{"compound": "ScTi3C3N", "space_group": "P4/nmm", "method": "DFT (r2SCAN)", "cell volume V (Z = 4) [Å³]": 334.1, "volume per atom [Å³]": 10.44}
{"compound": "rhombohedral K3Ce3US8 (potassium cerium uranium sulfide)", "space_group": "R-3m", "method": "r2SCAN+rVV10", "volume of the conventional unit cell (hexagonal axes) [Å³]": 1327, "number of formula units Z": 3}
{"compound": "orthorhombic NaLiCl2 (sodium lithium chloride)", "space_group": "Pna21", "method": "DFT (r2SCAN)", "volume of the conventional unit cell [Å³]": 388.8, "number of atoms in the cell": 16, "volume per atom [Å³]": 24.30}
{"compound": "In4Ga3P3As4", "space_group": "R3m", "method": "PET-OMat-S (machine-learned potential)", "volume of the conventional unit cell (hexagonal axes) [Å³]": 1084, "number of formula units Z": 3, "volume per atom [Å³]": 25.80}
{"compound": "tetragonal La-Cu-Ga compound LaCuGa6", "space_group": "P4/mmm", "method": "DFT (r2SCAN)", "unit-cell volume [Å³]": 148.2, "number of formula units Z": 1}
{"compound": "LaHfZrN3", "space_group": "P21/m", "method": "DFT (r2SCAN)", "cell volume (12 atoms) [Å³]": 167.4}
{"compound": "trigonal Ba3CeFe2O8 (barium cerium iron oxide)", "space_group": "P-3m1", "method": "r2SCAN+U", "cell volume [Å³]": 237.4, "number of formula units Z": 1}
{"compound": "orthorhombic In2BAs3", "space_group": "Imm2", "method": "DFT (PBEsol)", "unit cell volume (12 atoms) [Å³]": 269.2}
{"compound": "tetragonal Zr-Ta-Al compound Zr2TaAl2", "space_group": "P4/mbm", "method": "DFT (r2SCAN)", "conventional cell volume [Å³]": 193.6, "number of formula units Z": 2}
{"compound": "tetragonal Ir-Pd-Al compound Ir2PdAl3", "space_group": "P4/mmm", "method": "r2SCAN+SOC", "cell volume (6 atoms) [Å³]": 82.34}
{"compound": "Si4GeC2Sn", "space_group": "Pm", "method": "SevenNet-0 (machine-learned potential)", "cell volume V [Å³]": 129.2, "number of formula units Z": 1}
{"compound": "tetragonal Ta-Mo compound TaMo2", "space_group": "I4/mmm", "method": "DFT (PBEsol)", "unit cell volume [Å³]": 96.13, "number of formula units Z": 2}
{"compound": "monoclinic Mg-Zn-Hf-In compound MgZnHf4In6", "space_group": "C2/m", "method": "DFT (PBEsol)", "volume of the unit cell (24 atoms) [Å³]": 489.1}
{"compound": "monoclinic Ti-Ta-W compound TiTa2W", "space_group": "C2", "method": "DFT (r2SCAN)", "volume of the conventional unit cell [Å³]": 137.1, "number of formula units Z": 2}
{"compound": "trigonal Pt-Ir-Co compound Pt3Ir2Co5", "space_group": "P3m1", "method": "DFT (PBEsol)", "conventional cell volume (Z = 1) [Å³]": 128.6}
{"compound": "HoIr3O6", "space_group": "C2/m", "method": "DFT (r2SCAN)", "unit-cell volume (20 atoms) [Å³]": 250.4}
{"compound": "antifluorite dimagnesium germanide", "method": "hybrid DFT (HSE06)", "unit-cell volume [Å³]": 259.5, "number of formula units Z": 4}
{"compound": "monoclinic Fe-Ni compound Fe2Ni3", "space_group": "C2/m", "method": "EAM (force field)", "volume of the conventional unit cell (10 atoms) [Å³]": 106.1}
{"compound": "w-boron nitride", "method": "DFT (LDA)", "conventional cell volume [Å³]": 23.19, "number of formula units Z": 2}
{"compound": "HgSc4P4Te", "space_group": "R3m", "method": "MS0", "unit cell volume (hexagonal axes, Z = 3) [Å³]": 619.5}
{"compound": "rhombohedral ZnMgGe3Te5", "space_group": "R3m", "method": "r2SCAN+rVV10", "cell volume (hexagonal axes) [Å³]": 859.5, "number of atoms in the cell": 30, "volume per atom [Å³]": 28.65}
{"compound": "rhombohedral GaIn3Se2S2", "space_group": "R3m", "method": "r2SCAN+D3(BJ)", "unit cell volume (hexagonal axes) [Å³]": 639.9, "number of atoms in the cell": 24, "volume per atom [Å³]": 26.66}
{"compound": "rock-salt silver monochloride", "method": "PBE+D3(BJ)", "volume of the unit cell [Å³]": 168.9, "number of atoms in the cell": 8}
{"compound": "trigonal AlGa5As2Sb4", "space_group": "P3m1", "method": "r2SCAN50", "conventional cell volume (Z = 1) [Å³]": 312.6}
{"compound": "TiS", "space_group": "I41md", "method": "r2SCAN+D3(BJ)-ATM", "cell volume (8 atoms) [Å³]": 117.0, "volume per atom [Å³]": 14.62}
{"compound": "O3-lithium iron dioxide", "method": "DFT (r2SCAN)", "conventional cell volume (hexagonal axes) [Å³]": 108.6, "number of formula units Z": 3}
{"compound": "monoclinic NiCs4O2Br3", "space_group": "P21/m", "method": "r2SCAN+U", "unit-cell volume (Z = 2) [Å³]": 739.6}
{"compound": "monoclinic Cu4Cs2ClF11", "space_group": "C2", "method": "DFT (r2SCAN)", "cell volume [Å³]": 562.0, "number of formula units Z": 2}
{"compound": "tetragonal titanium orthosilicate (TiSiO4)", "space_group": "I41md", "method": "MACE-MPA-0 (machine-learned potential)", "volume of the unit cell (Z = 4) [Å³]": 223.5, "volume per atom [Å³]": 9.312}
{"compound": "GaBP2", "space_group": "P-3m1", "method": "DFT (r2SCAN)", "conventional cell volume (Z = 2) [Å³]": 116.0}
{"compound": "tetragonal Ba2CuAu4Ge3 (barium copper gold germanide)", "space_group": "P-4m2", "method": "DFT (r2SCAN)", "conventional cell volume [Å³]": 223.1, "number of formula units Z": 1, "volume per atom [Å³]": 22.31}
{"compound": "tetragonal AgKH2F4", "space_group": "I422", "method": "hybrid DFT (HSE06)", "cell volume [Å³]": 203.3, "number of atoms in the cell": 16}